First-principles data

Q: What does PET-MAD-S 1.6 (machine-learned potential) give for hexagonal rubidium silver telluride RbAgTe in P-6m2?
A: The unit cell volume is 104.6 Å³ and the number of formula units Z is 1.

Q: What does PET-OMat-S (machine-learned potential) give for tetragonal vanadium manganese carbide VMnC in I-4m2?
A: The unit cell volume (Z = 4) is 125.5 Å³ and the volume per atom is 10.46 Å³.

Q: What does DFT (r2SCAN) give for BaIr2In5 in Immm?
A: The unit cell volume is 390.6 Å³ and the number of atoms in the cell is 16.

Q: What does r2SCAN+rVV10 give for monoclinic niobium cobalt silicide Nb2CoSi2 in C2/m?
A: The unit cell volume (20 atoms) is 280.3 Å³ and the volume per atom is 14.01 Å³.

Q: What does DFT-PBEsol give for tetragonal lead palladium oxide PbPd2O4 in I4_1/a?
A: The unit cell volume is 340.8 Å³ and the number of formula units Z is 4.

Q: What does DFT-PBEsol give for orthorhombic Ir-Co compound Ir3Co in Imm2?
A: The unit cell volume (8 atoms) is 106.8 Å³.

Task: estimate the DFT (r2SCAN) result for monoclinic Al2Fe2SiTe2 in P2_1/m.
Answer: unit cell volume 286.7 Å³ and number of atoms in the cell 14

Task: estimate the PET-OMAD-S (machine-learned potential) result for rhombohedral Ba-Mg-Au compound BaMg2Au in R3m.
Answer: unit cell volume (hexagonal axes) 348.2 Å³ and number of atoms in the cell 12

Task: estimate the hybrid DFT (HSE06) result for rhombohedral silver tin cadmium chloride Ag2SnCdCl6 in R3.
Answer: unit cell volume (hexagonal axes, Z = 3) 786.1 Å³

Q: What does DFT-PBEsol give for WS3 in P4/nmm?
A: The unit cell volume (8 atoms) is 233.1 Å³.

Q: What does DFT (r2SCAN) give for orthorhombic scandium copper oxide Sc3CuO in Cmcm?
A: The unit cell volume is 323.4 Å³ and the number of atoms in the cell is 20.

Q: What does MACE-MPA-0 (machine-learned potential) give for hexagonal cesium gadolinium sulfide CsGdS2 in P6_3/mmc?
A: The unit cell volume (Z = 2) is 241.2 Å³.